SevenNet-0 (machine-learned potential) gives Al2GaLi3O6 (C2/m, monoclinic) a unit cell volume (Z = 2) of 206.2 Å³ and a volume per atom of 8.592 Å³.
r2SCAN gives dimolybdenum nitride (Cmcm, orthorhombic) a unit cell volume (12 atoms) of 143.9 Å³.
r2SCAN predicts that Sc2YS3 (P6_3/mmc, hexagonal) has a unit cell volume (12 atoms) of 226.9 Å³ and a volume per atom of 18.91 Å³.
r2SCAN predicts that Ga9Co2Ba (P6/mmm, hexagonal) has a conventional cell volume (Z = 1) of 209.9 Å³.
r2SCAN gives alpha-magnesium sesquicarbide a unit cell volume of 124.8 Å³, a number of atoms in the cell of 10 and a volume per atom of 12.48 Å³.
PBEsol gives delta-hafnium nitride a cell volume (Z = 4) of 90.53 Å³.
PET-MAD-S 1.6+D3(BJ) (machine-learned potential) predicts that germanium dioxide (I4_1/amd, tetragonal) has a volume of the unit cell (12 atoms) of 123.0 Å³ and a volume per atom of 10.25 Å³.
SevenNet-0 (machine-learned potential) gives YBiOS2 (Ima2) a cell volume of 417.1 Å³ and a number of formula units Z of 4.
PBEsol gives TiZr2HfN4 (P3m1, trigonal) a conventional cell volume of 88.77 Å³ and a number of formula units Z of 1.
SevenNet-0 (machine-learned potential) gives KHCl2 (R-3m, rhombohedral) a cell volume (hexagonal axes) of 362.2 Å³ and a number of atoms in the cell of 12.
r2SCAN gives Ni2PdPtSi4 (Pm, monoclinic) a conventional cell volume (8 atoms) of 107.8 Å³.
PBEsol gives TiMoCo6 (P-6m2) a volume of the conventional unit cell of 88.15 Å³ and a number of atoms in the cell of 8.
PBEsol gives β-mercury sulfide a conventional cell volume (8 atoms) of 202.9 Å³.
PBE predicts that Ge2Si (C2/m, monoclinic) has a cell volume V of 271.6 Å³ and a number of formula units Z of 4.
PBEsol gives TaNb3O8 (Immm) a unit cell volume of 279.9 Å³ and a number of formula units Z of 2.
r2SCAN gives MoSb2S (P2_1/m, monoclinic) a volume of the unit cell of 196.9 Å³ and a number of formula units Z of 2.
r2SCAN gives Mg2PbZn2Te5 (I-4m2) a unit-cell volume of 679.3 Å³ and a number of formula units Z of 2.
r2SCAN+D3(BJ)-ATM gives SrCsCO3F (P-6m2, hexagonal) a unit cell volume of 122.0 Å³ and a number of formula units Z of 1.
r2SCAN predicts that V2Hg3O8 (P2_1/c, monoclinic) has a unit cell volume (26 atoms) of 449.8 Å³.
r2SCANh predicts that Ca3PClBr2 (P4/mmm) has a conventional cell volume of 196.4 Å³ and a number of atoms in the cell of 7.
r2SCAN gives Ir4LuLaP4 (P4/mmm, tetragonal) a unit cell volume of 165.7 Å³ and a number of atoms in the cell of 10.
r2SCAN+U gives Na5La5V6O26 (Pm) a unit-cell volume of 621.2 Å³ and a number of formula units Z of 1.
r2SCAN predicts that SnNi2Y2 (P4/mbm, tetragonal) has a unit cell volume (Z = 2) of 197.6 Å³.
bond-order (force field) predicts that zinc-blende gallium arsenide (F-43m, cubic) has a unit cell volume (Z = 4) of 181.7 Å³ and a volume per atom of 22.71 Å³.